First-principles data

| crystal | space group | method | remark | result |
|---|---|---|---|---|
| AlY2Zn | Fm-3m, no. 225 | DFT (r2SCAN) | - | elastic constant C11 99.9 GPa; elastic constant C12 49.5 GPa; elastic constant C44 64.9 GPa |
| Co6Sm3Sn5 | Immm, no. 71 | DFT (r2SCAN) | - | elastic constant C11 174 GPa; elastic constant C12 57.4 GPa; elastic constant C13 71.4 GPa; elastic constant C22 135 GPa; elastic constant C23 55.4 GPa; elastic constant C33 155 GPa |
| CCl18LiW6 | P1, no. 1 | r2SCAN+U | - | elastic constant C11 21.7 GPa; elastic constant C12 4.6 GPa; elastic constant C13 6.9 GPa; elastic constant C22 20.0 GPa; elastic constant C23 6.1 GPa; elastic constant C33 35.5 GPa |
| Al4Pd3Ru | P4/mmm, no. 123 | DFT (r2SCAN) | - | elastic constant C11 269 GPa; elastic constant C12 139 GPa; elastic constant C13 146 GPa; elastic constant C33 237 GPa; elastic constant C44 97.3 GPa; elastic constant C66 104 GPa |
| AgAlZn14 | Amm2, no. 38 | DFT (r2SCAN) | - | elastic constant C11 53.5 GPa; elastic constant C12 68.8 GPa; elastic constant C13 65.2 GPa; elastic constant C22 193 GPa; elastic constant C23 58.8 GPa; elastic constant C33 190 GPa |
| Sr2Fe(CO3)F5 | P21/c | r2SCAN+U | - | elastic constant C44 14.4 GPa; elastic constant C55 28.6 GPa; elastic constant C66 33.2 GPa; elastic constant C15 -2.4 GPa; elastic constant C25 5.0 GPa; elastic constant C35 13.5 GPa |
| H2O2Sr | Pnma, no. 62 | DFT (r2SCAN) | - | elastic constant C44 14.9 GPa; elastic constant C55 22.3 GPa; elastic constant C66 20.6 GPa |
| PRu5V2 | Pbam, no. 55 | DFT (r2SCAN) | - | elastic constant C44 165 GPa; elastic constant C55 183 GPa; elastic constant C66 125 GPa |
| MoRh6Ir2 | C2/m | DFT (r2SCAN) | - | elastic constant C44 216 GPa; elastic constant C55 161 GPa; elastic constant C66 213 GPa; elastic constant C15 35.2 GPa; elastic constant C25 7.8 GPa; elastic constant C35 -40.9 GPa |
| GdO9Ta3 | Pnma, no. 62 | DFT (r2SCAN) | - | elastic constant C11 368 GPa; elastic constant C12 99.9 GPa; elastic constant C13 127 GPa; elastic constant C22 439 GPa; elastic constant C23 57.5 GPa; elastic constant C33 306 GPa |
| C28H26Cu2N6S4 | P-1, no. 2 | r2SCAN+rVV10 | - | elastic constant C11 16.6 GPa; elastic constant C12 13.1 GPa; elastic constant C13 13.7 GPa; elastic constant C22 24.7 GPa; elastic constant C23 13.0 GPa; elastic constant C33 46.8 GPa |
| Sc2Hf3Co2 | C2/m | DFT (r2SCAN) | - | elastic constant C44 54.3 GPa; elastic constant C55 45.2 GPa; elastic constant C66 57.6 GPa; elastic constant C15 -1.6 GPa; elastic constant C25 4.7 GPa; elastic constant C35 4.1 GPa |
| CoGe2IrY | I-4m2, no. 119 | DFT (r2SCAN) | - | elastic constant C11 215 GPa; elastic constant C12 81.7 GPa; elastic constant C13 102 GPa; elastic constant C33 234 GPa; elastic constant C44 80.9 GPa; elastic constant C66 85.0 GPa |
| cubic spinel In2S4Zn | - | DFT (r2SCAN) | - | elastic constant C11 105 GPa; elastic constant C12 65.2 GPa; elastic constant C44 46.2 GPa |
| AsBiCo | P21/c, no. 14 | DFT (r2SCAN) | - | elastic constant C11 210 GPa; elastic constant C12 56.7 GPa; elastic constant C13 60.0 GPa; elastic constant C22 240 GPa; elastic constant C23 50.3 GPa; elastic constant C33 208 GPa |
| alpha-Co2Si | - | DFT (r2SCAN) | - | elastic constant C44 145 GPa; elastic constant C55 88.3 GPa; elastic constant C66 129 GPa |
| Cu2Ti3Zn3 | Immm, no. 71 | DFT (r2SCAN) | - | elastic constant C44 75.6 GPa; elastic constant C55 108 GPa; elastic constant C66 83.9 GPa |
| BaMgO2 | P3121, no. 152 | DFT (r2SCAN) | - | elastic constant C11 144 GPa; elastic constant C12 64.0 GPa; elastic constant C13 55.7 GPa; elastic constant C33 140 GPa; elastic constant C44 45.1 GPa; elastic constant C14 -3.4 GPa |
| K2EuGeSe5 | P21/c | r2SCAN+rVV10 | - | elastic constant C46 -1.1 GPa |
| Mg2NiZr | P4mm, no. 99 | DFT (r2SCAN) | - | elastic constant C11 109 GPa; elastic constant C12 49.6 GPa; elastic constant C13 48.8 GPa; elastic constant C33 70.0 GPa; elastic constant C44 51.5 GPa; elastic constant C66 37.5 GPa |
| Ca4Pd4Si3 | C2/c | DFT (r2SCAN) | - | elastic constant C46 9.3 GPa |
| CH5NaO6P2 | P21/c, no. 14 | r2SCAN+rVV10 | - | elastic constant C11 54.9 GPa; elastic constant C12 12.9 GPa; elastic constant C13 26.8 GPa; elastic constant C22 59.8 GPa; elastic constant C23 13.4 GPa; elastic constant C33 47.5 GPa |
| Cs2SrThSe4 | P2/m | r2SCAN+rVV10 | - | elastic constant C11 58.4 GPa; elastic constant C12 17.9 GPa; elastic constant C13 21.5 GPa; elastic constant C22 64.0 GPa; elastic constant C23 22.3 GPa; elastic constant C33 61.6 GPa |
| NbS3 | Cmcm, no. 63 | r2SCAN+rVV10 | elastically unstable | elastic constant C44 23.0 GPa; elastic constant C55 45.7 GPa; elastic constant C66 -8.5 GPa |
| Ti5NbC6 | C2/m | DFT (r2SCAN) | - | elastic constant C46 5.2 GPa |
| Ca3NiSr | P-1, no. 2 | r2SCAN+rVV10 | - | elastic constant C11 30.4 GPa; elastic constant C12 11.9 GPa; elastic constant C13 9.7 GPa; elastic constant C22 39.2 GPa; elastic constant C23 12.2 GPa; elastic constant C33 41.0 GPa |
| Ge4HfNi4Sc2 | Immm, no. 71 | DFT (r2SCAN) | - | elastic constant C44 82.1 GPa; elastic constant C55 78.5 GPa; elastic constant C66 97.6 GPa |
| B6Ni20V3 | Fm-3m, no. 225 | DFT (r2SCAN) | - | elastic constant C11 395 GPa; elastic constant C12 188 GPa; elastic constant C44 110 GPa |
| C15H14BrNO4 | P1 | r2SCAN+rVV10 | - | elastic constant C45 1.6 GPa; elastic constant C46 -2.8 GPa; elastic constant C56 1.1 GPa |
| CaO4Te | Pbcn, no. 60 | DFT (r2SCAN) | - | elastic constant C44 56.0 GPa; elastic constant C55 59.1 GPa; elastic constant C66 25.3 GPa |
| SrRh2Al3 | Cmcm | DFT (r2SCAN) | - | elastic constant C44 68.0 GPa; elastic constant C55 40.7 GPa; elastic constant C66 37.9 GPa |
| Sc2HfZrN4 | P2/m | DFT (r2SCAN) | - | elastic constant C44 183 GPa; elastic constant C55 182 GPa; elastic constant C66 181 GPa; elastic constant C15 -9.7 GPa; elastic constant C25 10.1 GPa; elastic constant C35 0.2 GPa |